| crystal | symmetry | case | functional | theoretical band gap E_g [eV] |
|---|---|---|---|---|
| half-Heusler YNiSb | - | - | B3LYP | 0.9 |
| AgTiF5 | Immm | - | DFT-HSE06 | 3.4 |
| LiCoBO3 | P-1 | - | DFT-HSE06 | 5.0 |
| Al6As5Sb | P3m1 | +1.5% biaxial strain in the (0001) plane | DFT-HSE06 | 1.3 |